Computed values

| compound | symmetry | system | theory | lattice thermal conductivity (a) [W/(m K)] | lattice thermal conductivity (b) [W/(m K)] | lattice thermal conductivity (c) [W/(m K)] |
|---|---|---|---|---|---|---|
| magnesium tetraborate | Cmcm | at 600 kelvin | DFT-r2SCAN | 13 | 14 | 18 |
| MgZrCl₆ | P3̄1c | at 300 kelvin | r2SCAN+rVV10 | 2.3 | 2.3 | 0.66 |